| formula | space group | system | method | unpaired electron count excluding 4f shells at charge +1 | unpaired electron count excluding 4f shells at charge 0 | unpaired electron count excluding 4f shells at charge -1 | unpaired electron count excluding 4f shells at charge -3 |
|---|---|---|---|---|---|---|---|
| monoclinic WO$_3$ | P2$_1$/c | $\mathrm{Gd_{W}}$, Wyckoff position 4e at (0.03, 0.03, 0.28) | r2SCAN with HSE06 band edges | 0.00 | 1 | 0.00 | 0.00 |